First-principles data

## monoclinic Cu1 Li1 O2 (C2/m), temperature: 300
Boltzmann equation in the hybrid HSE06 results
mean relative phonon linewidth at 300 K (HSE06): 8.6 %